| crystal | symmetry | case | functional | remark | result |
|---|---|---|---|---|---|
| a-Si19.5B16.6O63.9 | - | - | r2SCAN+rVV10 | a learned potential made the glass | S_vib at T = 300 K 1.66 k_B per atom; energy of zero-point motion 116 meV/atom |
| BaIn2P2 | P63/mmc | - | r2SCAN+rVV10 | - | phonon entropy at 50 K 25.5 J/(mol K); phonon entropy at 100 K 68.5 J/(mol K); phonon entropy at 200 K 135.0 J/(mol K); phonon entropy at 298 K 180.5 J/(mol K); phonon entropy at 600 K 264.5 J/(mol K); phonon entropy at 1000 K 327.5 J/(mol K) |
| Ti4CO3 | Pm-3m | - | PBEsol+DMFT | - | γel 14.704 mJ/(mol K²) |
| Cr3N2 | R-3c | - | PBEsol+DMFT | - | γel 16.080 mJ/(mol K²) |
| Ta3Ru3AgAl | Pmm2 | on the lattice of Mo3Ru3AgAl | PBEsol+DMFT | - | γel 16.376 mJ/(mol K²) |
| CoPt | P-3m1 | +1% biaxial strain in the (0001) plane | PBEsol+DMFT | - | γel 48.96 mJ/(mol K²) |
| lithium triniobate (LiNb3O8) | P21/c | - | r2SCAN meta-GGA | - | Cv(50 K) 25 J/(mol K); Cv(100 K) 85 J/(mol K); Cv(200 K) 176 J/(mol K); Cv(298 K) 224 J/(mol K); Cv(600 K) 275 J/(mol K); Cv(1000 K) 290 J/(mol K) |
| YFe7Co5 | Imm2 | - | r2SCAN meta-GGA | - | E_above_hull 85 meV/atom; cohesive energy per atom 4.74 eV atom⁻¹; D(EF) 0.63 per eV per atom; γ_band 19.4 mJ/(mol K²); volumetric mass density 7.74 g/cc |
| GaGeO3 | P-31m | - | r2SCAN, harmonic | - | first phonon band gap edge ratio from r2SCAN (upper/lower, 1 when there is no gap) 1.17; r2SCAN ZPE 73.5 meV/atom; vib. entropy (298 K, r2SCAN) 84.0 J/(mol K) |
| amorphous silicon-carbon-nitrogen-oxygen (65 at.% Si, 8 at.% C, 18 at.% N and 9 at.% O, ρ = 2.671 g/cm³) | - | - | r2SCAN+rVV10 | a learned potential made the glass | S_vib at T = 300 K 1.78 k_B per atom; energy of zero-point motion 85.7 meV/atom |
| a-Zn19Si12.4Ga9.9O58.7 | - | - | r2SCAN+rVV10 | a learned potential made the glass | S_vib at T = 300 K 2.32 k_B per atom; energy of zero-point motion 78.0 meV/atom |
| CoNi2Al3 | P-3m1 | - | PBEsol+DMFT | - | γel 12.924 mJ/(mol K²) |
| Sc5Al3 | P4/mmm | - | r2SCAN meta-GGA | - | E_above_hull 48 meV/atom; cohesive energy per atom 4.22 eV atom⁻¹; D(EF) 0.73 per eV per atom; γ_band 13.76 mJ/(mol K²); volumetric mass density 3.06 g/cc |
| LaPtAu | C2/m | - | r2SCAN meta-GGA | - | E_above_hull 19 meV/atom; cohesive energy per atom 5.37 eV atom⁻¹; D(EF) 0.53 per eV per atom; γ_band 3.72 mJ/(mol K²); volumetric mass density 12.85 g/cc; DFT+SOC formation energy -0.998 eV atom⁻¹ |
| RuV4S8 | P63/mmc | - | r2SCAN meta-GGA | - | E_above_hull 82 meV/atom; cohesive energy per atom 4.77 eV atom⁻¹; D(EF) 0.24 per eV per atom; γ_band 7.3 mJ/(mol K²); volumetric mass density 4.51 g/cc |
| SrPd3Ge | Imma | - | r2SCAN meta-GGA | - | E_above_hull 54 meV/atom; cohesive energy per atom 4.24 eV atom⁻¹; D(EF) 0.40 per eV per atom; γ_band 4.70 mJ/(mol K²); volumetric mass density 7.66 g/cc |
| erbium ruthenate (Er2Ru2O7) | Fd-3m | - | r2SCAN meta-GGA | - | Cv(50 K) 34 J/(mol K); Cv(100 K) 86 J/(mol K); Cv(200 K) 167 J/(mol K); Cv(298 K) 211 J/(mol K); Cv(600 K) 255 J/(mol K); Cv(1000 K) 267 J/(mol K) |
| Sr2Rh3Zn | R-3m | keeping the La2Rh3Zn lattice | PBEsol+DMFT | - | γel 7.542 mJ/(mol K²) |
| Sr4Au7Sn9 | P-4m2 | - | r2SCAN meta-GGA | - | E_above_hull 18 meV/atom; cohesive energy per atom 3.57 eV atom⁻¹; D(EF) 0.34 per eV per atom; γ_band 16.0 mJ/(mol K²); volumetric mass density 9.02 g/cc; DFT+SOC formation energy -0.551 eV atom⁻¹ |
| Mg3Rh4Ge | R-3m | - | r2SCAN meta-GGA | - | E_above_hull 0.0 meV/atom; cohesive energy per atom 4.47 eV atom⁻¹; D(EF) 0.29 per eV per atom; γ_band 5.52 mJ/(mol K²); volumetric mass density 8.12 g/cc |
| Y2PdTe | R-3m | - | r2SCAN+rVV10 | - | E_above_hull 77 meV/atom; cohesive energy per atom 5.07 eV atom⁻¹; D(EF) 0.65 per eV per atom; γ_band 6.08 mJ/(mol K²); volumetric mass density 6.40 g/cc; DFT+SOC formation energy -1.159 eV atom⁻¹ |
| MgCu2Ga | P63/mmc | - | r2SCAN meta-GGA | - | E_above_hull 29 meV/atom; cohesive energy per atom 3.27 eV atom⁻¹; D(EF) 0.24 per eV per atom; γ_band 2.32 mJ/(mol K²); volumetric mass density 6.26 g/cc |
| K2Sm2IrO7 | R-3c | - | r2SCAN meta-GGA | - | Cv(50 K) 55 J/(mol K); Cv(100 K) 125 J/(mol K); Cv(200 K) 205 J/(mol K); Cv(298 K) 245 J/(mol K); Cv(600 K) 283 J/(mol K); Cv(1000 K) 293 J/(mol K) |
| Y3Mg7Ru | P63/mmc | - | r2SCAN meta-GGA | - | E_above_hull 0.0 meV/atom; cohesive energy per atom 2.95 eV atom⁻¹; D(EF) 0.55 per eV per atom; γ_band 14.2 mJ/(mol K²); volumetric mass density 3.27 g/cc |
| TlErP2Se6 | P21 | - | r2SCAN+rVV10 | - | Cv(50 K) 103 J/(mol K); Cv(100 K) 166 J/(mol K); Cv(200 K) 212 J/(mol K); Cv(298 K) 229 J/(mol K); Cv(600 K) 244 J/(mol K); Cv(1000 K) 247 J/(mol K) |
| Zn2CoO4 | P4122 | - | r2SCAN+U | - | Cv(50 K) 15.4 J/(mol K); Cv(100 K) 48.3 J/(mol K); Cv(200 K) 102.2 J/(mol K); Cv(298 K) 132.3 J/(mol K); Cv(600 K) 161.7 J/(mol K); Cv(1000 K) 169.4 J/(mol K) |
| amorphous iron-zirconium-boron alloy (76 at.% Fe, 10 at.% Zr and 14 at.% B) | - | - | r2SCAN meta-GGA | a learned potential made the glass | S_vib at T = 300 K 3.27 k_B per atom; energy of zero-point motion 43.5 meV/atom |
| Bi5Ga3Cl12 | R-3c | - | r2SCAN+rVV10 | - | phonon entropy at 50 K 206 J/(mol K); phonon entropy at 100 K 414 J/(mol K); phonon entropy at 200 K 694 J/(mol K); phonon entropy at 298 K 876 J/(mol K); phonon entropy at 600 K 1212 J/(mol K); phonon entropy at 1000 K 1464 J/(mol K) |
| BaYbAsBr | R3m | - | r2SCAN+rVV10 | - | E_above_hull 90 meV/atom; cohesive energy per atom 4.03 eV atom⁻¹; D(EF) 0.71 per eV per atom; γ_band 6.72 mJ/(mol K²); volumetric mass density 6.14 g/cc; DFT+SOC formation energy -1.769 eV atom⁻¹ |
| Cs2Mn(SO4)2·6H2O | P21/c | - | r2SCAN+U | - | phonon entropy at 50 K 81 J/(mol K); phonon entropy at 100 K 198 J/(mol K); phonon entropy at 200 K 391 J/(mol K); phonon entropy at 298 K 539 J/(mol K); phonon entropy at 600 K 884 J/(mol K); phonon entropy at 1000 K 1194 J/(mol K) |
| SrMgAg5 | I-4m2 | - | r2SCAN meta-GGA | - | E_above_hull 7 meV/atom; cohesive energy per atom 2.75 eV atom⁻¹; D(EF) 0.34 per eV per atom; γ_band 5.60 mJ/(mol K²); volumetric mass density 7.47 g/cc |
| MgAu4In | Cmmm | - | r2SCAN meta-GGA | - | E_above_hull 36 meV/atom; cohesive energy per atom 3.30 eV atom⁻¹; D(EF) 0.29 per eV per atom; γ_band 4.08 mJ/(mol K²); volumetric mass density 14.03 g/cc; DFT+SOC formation energy -0.330 eV atom⁻¹ |